Calculated properties

r²SCAN+rVV10 predicts that Cd4TeSeS2 [I-4, #82] has a unit cell volume of 448.3 Å³, a number of formula units Z of 2 and a volume per atom of 28.02 Å³.

HSE gives Fe2Ni2Al [R-3m, #166] a conventional cell volume (hexagonal axes) of 180.8 Å³, a number of atoms in the cell of 15 and a volume per atom of 12.05 Å³.